compound & symmetry & method & result \\
\hline
F9 Fr3 Hg2 & P-3m1, #164 & DFT-HSE06 & magnitude of the largest Hg magnetic moment within atomic spheres 0.27 μ_B; magnitude of the largest F magnetic moment within atomic spheres 0.23 μ_B \\
SrMg2Ge2 & I4/mmm & DFT-r2SCAN & unscreened free-electron (Drude) plasma energy 2.80 eV; lowest bulk plasmon energy 12.97 eV; solar absorptance at zero transmittance 54 %; luminous transmittance T_lum for a 10 nm thin film 25 %; hyperbolic bandwidth 0.00 eV; avg. Im ε_inter for λ from 800 to 2500 nm 9.3 \\
Cl6 Ga1 In1 Tl2 & R-3, #148 & r2SCAN+rVV10 & n-type DOS effective mass 1.2 m0; conduction band effective density of states N_c at 300 K 3.1e+19 cm⁻³; gap to the next-higher conduction band 1.37 eV; hole mass 1.3 m0; hole density-of-states effective mass 4.2 m0; effective density of states at the valence band edge at 300 K 2.1e+20 cm⁻³ \\
Mg4RhPtSn2 & P-6m2 & DFT-r2SCAN & electron occupation of the 4d subshell per rhodium atom 8.8; DOS-weighted average of E − E_F over occupied Rh 4d states -2.48 eV; electron occupation of the 5d subshell per platinum atom 9.3; DOS-weighted average of E − E_F over occupied Pt 5d states -3.97 eV; electron occupation of the 5s subshell per tin atom 1.6; DOS-weighted average of E − E_F over occupied Sn 5s states -8.04 eV \\